With PBEsol, we obtain for GaSi2N2 in P-3m1 a magnetic moment of 0.00 μB per formula unit.
Calculations on NaBaAs in P4/nmm, #129 with r2SCAN+rVV10 yield a total spin moment of 0.00 μB/formula unit.
With r2SCAN, we obtain for MnCu₂P₂ in P3̄m1, #164 a net magnetic moment of 3.41 μB/formula unit.
With r2SCAN+U, we obtain for K3Cu2CoF9 in P4/mmm a total spin moment of 0.00 μB/formula unit.
Calculations on CoNi₃ in I4/mmm, #139 with AM05 yield a net moment per formula unit of 3.49 μB.
Calculations on RhNi₄ in I4/m, #87 with PBEsol yield a magnetic moment per formula unit of 3.45 μB.
With r2SCAN, we obtain for RuCo₂Ni₂Al₅ in Amm2, #38 (remark: another spin order may be lower) a net magnetic moment of 1.46 μB/formula unit.
With r2SCAN, we obtain for K₄NaNp₃O₁₂ in Im3̄m, #229 a magnetic moment of 0.00 μB/formula unit.